Computed values

## anti-K2NiF4-type Ca<sub>4</sub>P<sub>2</sub>O, (101) slab, top layer Ca, then P, from the bulk band edges
r2SCAN meta-GGA results
surface electron affinity: 1.4 eV

## BiPdCuSe<sub>3</sub> (space group No. 19), (001) slab, thickness t = 13.3 Å
HSE06 hybrid DFT results
surface electron affinity: 4.2 eV

## KAs4O6(N3) (space group P6/mmm), (11-20) surface, ending in half a plane of O over KAs4O2N3, from the bulk band edges
r2SCAN meta-GGA results
surface electron affinity: 1.7 eV

## diamond cubic Si (space group Fd-3m), (110) surface, ending in Si over Si, from the bulk band edges
r2SCAN meta-GGA results
surface electron affinity: 4.5 eV
measured: Si (diamond, Fd-3m): surface electron affinity 4.04 eV